DFT results

| Compound | Space group | System | Method | Remark | Result |
|---|---|---|---|---|---|
| SrMgCo(PO4)2 | P-1 | - | r2SCAN+U | - | mean onsite force constant of the strontium atoms 104 N/m; mean onsite force constant of the magnesium atoms 153 N/m; mean onsite force constant of the cobalt atoms 189 N/m; mean onsite force constant of the phosphorus atoms 1005 N/m; mean onsite force constant of the oxygen atoms 334 N/m |
| kaliochalcite (Cu2KH3S2O10) | - | - | r2SCAN meta-GGA | - | elastic constant C11 141 GPa; elastic constant C12 38.9 GPa; elastic constant C13 36.6 GPa; elastic constant C22 85.5 GPa; elastic constant C23 36.2 GPa; elastic constant C33 71.2 GPa |
| Ga2Al3SeI9 | R-3 | - | r2SCAN meta-GGA | - | bulk modulus 7 GPa |
| ZnCdMg2Te4 | Pmm2, No. 25 | - | HSE06 hybrid DFT | - | computed VBM–CBM gap 2.37 eV |
| HfCs2Cl4Br2 | I4/mmm, No. 139 | - | PET-OMAD-S (machine-learned potential) | - | wavenumber of the lowest-lying optical phonon at the Brillouin zone centre (negative if imaginary) 31.47 cm^-1 |
| CaSr2O3 | P-3m1, No. 164 | +1% biaxial strain in the (0001) plane, other dimensions held | rigid-ion Morse (force field) | without LO-TO splitting | highest optical phonon frequency at Γ 492 cm^-1 |
| C10H12N2O7 | P1, No. 1 | - | r2SCAN+rVV10 | - | effective mass of holes at an angle of 4° to [11−1] 2.8 mₑ; m* of holes at 26° from the normal to (100) 7.9 mₑ |
| NiPdSr | Imma, No. 74 | - | HSE06 hybrid DFT | - | wavenumber of the lowest-lying optical phonon at the Brillouin zone centre (negative if imaginary) 86.38 cm^-1 |
| Ti2SbP | P63/mmc, No. 194 | - | r2SCAN meta-GGA | - | electron–phonon coupling constant λ 0.14; partial λ of the lowest three phonon branches relative to λ_tot 10 %; superconducting transition temperature 0.00 K; anisotropic superconducting transition temperature 0.00 K; electronic heat capacity coefficient renormalised by electron-phonon coupling 3.5 mJ/(K² mol of formula units); N(EF) for both spins 0.32 per eV per atom |
| Ta2CeCsO7 | P4/mmm, No. 123 | - | r2SCAN+U shifted to the HSE06 gap | - | direct optical absorption onset E_onset at 1 μm⁻¹ 5.12 eV; computed onset energy in excess of the band gap Eg 2.31 eV; direct optical absorption onset E_onset at 10 μm⁻¹ 6.05 eV; direct absorption coefficient at 589 nm 0.00 per μm; ideal PCE at 0.5 μm absorber thickness (direct transitions only) 2.7 % |
| InMoOF2 | P4/mmm, No. 123 | - | SevenNet-l3i5 (machine-learned potential) | - | shear modulus (VRH average) 21.50 GPa; polycrystalline Young's modulus (Hill) 60.72 GPa; C11 179.2 GPa; C12 60.81 GPa; C13 69.92 GPa; C33 304.0 GPa |
| Co6PtFe2 | C2/m, No. 12 | - | MACE-MPA-0 (machine-learned potential) | - | bulk modulus 185 GPa |